First-principles data

Y4Sc3S8 (C2/m); r²SCAN; elastic constant (C46) 0.4 GPa